First-principles data

PBEsol+DMFT run on RuAlO3 (R-3, No. 148) finished: Sommerfeld coefficient γ = 20.140 mJ/(mol K²)